crystal, symmetry, theory, remark, result
SmZn3, R-3m, GGA-PBE, 4f levels left out, theoretical band gap 0.00 eV
TaVN, P3m1, r²SCAN, -, "resistivity times mean free path, ρλ (mean over directions) 9.701 10⁻¹⁶ Ω m²; resistivity times mean free path, ρλ (in the basal plane) 10.12 10⁻¹⁶ Ω m²; resistivity times mean free path, ρλ (along c) 8.963 10⁻¹⁶ Ω m²; Poisson's ratio (Hill average) 0.288; longitudinal speed of sound in a polycrystal 6.248 km/s; transverse speed of sound in a polycrystal 3.412 km/s"
K3LiBr4, Pm-3m, GGA-PBE, doubtful: the cell and its end members may not have kept one structure, energy of mixing from LiBr and KBr in the Fm-3m structure 80.18 meV/atom
Cs2LiTlF6, R-3m, r²SCAN, -, density 5.62 g/cm³; energy above competing phases 16 meV/atom; cohesive energy 3.71 eV/atom